DFT results

Task: estimate the r2SCAN with spin–orbit coupling result for holes in Cs2PdI2Cl4 (I4/mmm) (remark: The undoped crystal's own electrons and holes change the coefficient by 10 μV/K or more up to 10¹⁸ per cm³ at 600 K and up to 10¹⁹ at 900 K, and the second set's often at heavier doping and lower temperature too. Those values, of which some even have their sign reversed, hang on the gap, and on giving electrons and holes the same relaxation time. r2SCAN usually makes a gap too narrow. HSE06 gives these bands a gap of 1.30 eV).
Answer: largest ratio of power factor to scattering time at 300 K 7.5 ×10¹⁰ W/(m K² s), largest ratio of power factor to scattering time at 600 K 19 ×10¹⁰ W/(m K² s) and largest ratio of power factor to scattering time at 900 K 29 ×10¹⁰ W/(m K² s)

Task: estimate the HSE06 result for an oxygen interstitial (O(i)) in GeSiO4 (P3_121).
Answer: (0/1+) thermodynamic transition level above the valence band edge 1.48 eV, (0/1+) thermodynamic transition level below the conduction band edge 5.03 eV, (1-/0) thermodynamic transition level above the valence band edge 3.79 eV, (1-/0) thermodynamic transition level below the conduction band edge 2.71 eV, (2-/1-) thermodynamic transition level above the valence band edge 4.08 eV and (2-/1-) thermodynamic transition level below the conduction band edge 2.42 eV

Q: What does r2SCAN give for NaBa3PdO6 (R-3c)?
A: The Bader volume averaged over Na sites is 8.4 Å3, the Bader volume averaged over Ba sites is 23.3 Å3, the Bader volume averaged over Pd sites is 10.5 Å3 and the Bader volume averaged over O sites is 14.4 Å3.

Q: What does r2SCAN+U give for MnF3 (manganese(III) fluoride) (C2/c) (at 300 kelvin)?
A: The lattice component of thermal conductivity (κl) is 4.5 W/m·K, the lattice thermal conductivity κl in the absence of isotopic disorder is 4.5 W/m·K, the κL at 100 nm grain size is 3.9 W/m·K, the thermal diffusivity α (lattice only) is 1.6 mm²/s, the volumetric specific heat at constant volume is 2.72 MJ/(m³ K) and the anharmonic phonon line width in % of frequency (heat-capacity-weighted average) is 3.1.